Simulation summary

tetragonal Co$_{5}$Ga$_{4}$Ge in P4/mmm, #123 by MACE-MPA-0 (machine-learned potential) → unit cell volume (Z = 1) 119.3 Å³, volume per atom 11.93 Å³
Nb4Ni3Rh in Pmmm by r2SCAN+rVV10 → cell volume V (8 atoms) 114.5 Å³
In2Al6As7P in P3m1 by PET-OMat-S (machine-learned potential) → unit cell volume 393.6 Å³, number of atoms in the cell 16, volume per atom 24.60 Å³
tetragonal BiGa$_{2}$Te$_{4}$ in I4/m, #87 by r2SCAN+rVV10 → conventional cell volume 455.4 Å³, number of atoms in the cell 14
tetragonal WCo$_{4}$Ga$_{3}$ in P4/mmm, #123 by r²SCAN → volume of the unit cell (8 atoms) 94.32 Å³
rhombohedral SrAu$_{4}$P$_{2}$ in R$\bar{3}$m, #166 by HSE06 → cell volume V (hexagonal axes) 418.6 Å³, number of atoms in the cell 21
cubic strontium hydride fluoride in F$\bar{4}$3m, #216 by PET-MAD-S 1.6 (machine-learned potential) → volume of the unit cell (Z = 4) 194.0 Å³, volume per atom 16.17 Å³
monoclinic Cu$_{3}$In$_{2}$GaTe$_{6}$ in Cm, #8 by HSE06 → unit-cell volume (24 atoms) 711.3 Å³
tetragonal LiMg$_{14}$AlO$_{16}$ in P4/mmm, #123 by r²SCAN → volume of the unit cell 292.8 Å³, number of formula units Z 1
orthorhombic Y$_{2}$Pt$_{2}$Ni in Immm, #71 by BEEF-vdW → unit cell volume (10 atoms) 203.0 Å³
orthorhombic SnCd$_{2}$Se$_{2}$Te in Immm, #71 by MACE-MPA-0 (machine-learned potential) → unit-cell volume 320.2 Å³, number of formula units Z 2, volume per atom 26.68 Å³
TiSnSe4 in C2/m by rVV10 → unit cell volume 299.8 Å³, number of formula units Z 2
Ba2TiRuO6 in Fm-3m by r²SCAN → unit cell volume 510.9 Å³, number of atoms in the cell 40
Ta3VN4O4 in Cm by PBEsol → unit-cell volume 311.2 Å³, number of atoms in the cell 24
rhombohedral Sn$_{4}$STe$_{3}$ in R$\bar{3}$m, #166 by r2SCAN+SOC → cell volume V (hexagonal axes) 722.6 Å³, number of formula units Z 3
cubic Ca2Sn in Fm-3m by LDA → conventional cell volume 405.6 Å³, number of atoms in the cell 12
hexagonal YCuSn in P6$_{3}$mc, #186 by HISS → cell volume (6 atoms) 129.3 Å³
orthorhombic Ni$_{10}$Al$_{2}$Se$_{3}$S in Amm2, #38 by r2SCAN+rVV10 → unit cell volume (32 atoms) 451.4 Å³
monoclinic TaIn$_{2}$F$_{8}$ in C2/m, #12 by rVV10 → cell volume V 360.8 Å³, number of atoms in the cell 22, volume per atom 16.40 Å³
Hf4CN2 in I4/mmm by PBEsol → unit-cell volume 185.4 Å³, number of formula units Z 2
orthorhombic LaFeIrAsP in C222, #21 by r²SCAN → unit cell volume 357.3 Å³, number of atoms in the cell 20, volume per atom 17.87 Å³
tetragonal BaAg$_{2}$PAs in I4mm, #107 by SevenNet-0 (machine-learned potential) → unit cell volume 229.2 Å³, number of atoms in the cell 10, volume per atom 22.92 Å³
trigonal YGeTaO$_{6}$ in P$\bar{3}$1c, #163 by SevenNet-l3i5 (machine-learned potential) → volume of the conventional unit cell 225.5 Å³, number of atoms in the cell 18
cubic Li$_{6}$NO$_{5}$I in F$\bar{4}$3m, #216 by r²SCAN → unit cell volume (52 atoms) 562.5 Å³
HP3-silicon(IV) sulfide by SCAN+rVV10 → unit cell volume 259.7 Å³, number of formula units Z 4
Ba3Sc2O5Cl2 in I4/mmm by r2SCAN+rVV10 → unit-cell volume (Z = 2) 430.6 Å³
tetragonal KCa$_{4}$Sb$_{3}$ in P4/mmm, #123 by r²SCAN → volume of the conventional unit cell (Z = 1) 323.0 Å³
cubic Ti$_{7}$Mn$_{4}$Co$_{4}$Ga in P$\bar{4}$3m, #215 by r²SCAN → volume of the unit cell 202.7 Å³, number of atoms in the cell 16
trigonal AgCuCl$_{2}$ in P3m1, #156 by GFN1-xTB (tight binding) → unit-cell volume (4 atoms) 94.78 Å³
tetragonal ScZr$_{2}$Zn$_{3}$ in P4/mmm, #123 by PBEsol → volume of the conventional unit cell 107.0 Å³, number of formula units Z 1, volume per atom 17.84 Å³
NdAu₂Sn in P6₃/mmc by r²SCAN → volume of the conventional unit cell (8 atoms) 185.6 Å³
rhombohedral Ge$_{3}$Sn$_{3}$N$_{8}$ in R3, #146 by PBEsol → unit cell volume (hexagonal axes) 547.2 Å³, number of formula units Z 3